1. TiTaMoCo [Imm2]: GGA-PBEsol cell volume V 117.7 Å³, number of formula units Z 2
2. Nb6TlIn [Pm-3]: PET-OMat-S (machine-learned potential) unit cell volume (Z = 1) 153.3 Å³, volume per atom 19.16 Å³
3. Li24Zr6O19(O2)5 [P1]: r²SCAN+rVV10 volume of the unit cell 555.2 Å³, number of formula units Z 1, volume per atom 9.410 Å³
4. L12 Pt3Fe: GGA-PBEsol volume of the conventional unit cell (4 atoms) 57.35 Å³
5. LaScO4 [Cm]: GGA-PBEsol cell volume (Z = 2) 152.5 Å³
6. In4GaP2Sb3 [R3m]: PBE+D3(BJ) conventional cell volume (hexagonal axes, 30 atoms) 905.9 Å³
7. Ag2CuTiSe4 [I-4]: r²SCAN unit-cell volume 390.1 Å³, number of formula units Z 2
8. LiAg4Br5 [I4/m]: r²SCAN volume of the unit cell 474.0 Å³, number of formula units Z 2
9. Ba24FeMo7O48 [P1]: r²SCAN volume of the conventional unit cell (Z = 1) 1286 Å³
10. cubic cesium lead bromide: HSEsol unit cell volume 203.2 Å³, number of atoms in the cell 5, volume per atom 40.65 Å³
11. LaZrCu2Ga2 [P-6m2]: r²SCAN unit cell volume 116.1 Å³, number of atoms in the cell 6, volume per atom 19.35 Å³
12. GdGaF6 [R-3]: r²SCAN cell volume (hexagonal axes, Z = 3) 361.7 Å³
13. PdPb2 [I4/mcm]: r²SCAN+rVV10 cell volume V 277.6 Å³, number of atoms in the cell 12
14. Cs2TiBrI2Cl3 [Cm]: optB88-vdW unit cell volume (18 atoms) 636.8 Å³
15. Mg2Ta2O7 [Fd-3m]: MACE-MPA-0 (machine-learned potential) volume of the conventional unit cell 1098 Å³, number of atoms in the cell 88, volume per atom 12.48 Å³
16. ScNi7O12 [Im-3]: GGA-PBEsol (remark: doubtful) cell volume 349.0 Å³, number of formula units Z 2
17. Hf2Nb3MoN6 [Amm2]: HSE volume of the unit cell (24 atoms) 256.5 Å³
18. B6P2AsSb3 [P3m1]: GGA-PBEsol unit cell volume (Z = 1) 180.4 Å³, volume per atom 15.03 Å³
19. SrCaPb [P-62m]: r²SCAN conventional cell volume (Z = 3) 322.9 Å³
20. BaBi2In2O7 [R32]: HSE volume of the conventional unit cell (hexagonal axes, 36 atoms) 766.4 Å³
21. EuRh2As2 [I4/mmm]: r²SCAN unit cell volume 191.2 Å³, number of formula units Z 2
22. VMoPd4 [Pmmm]: r²SCAN unit cell volume 87.66 Å³, number of atoms in the cell 6
23. NbTa2Mo [F-43m]: r²SCAN unit cell volume (16 atoms) 276.8 Å³
24. Sr4Cu2O7 [C2/m]: r²SCAN+U unit cell volume (52 atoms) 753.0 Å³